BaSrCl4 (P4/mmm) by LDA => cell volume 167.0 Å³, number of formula units Z 1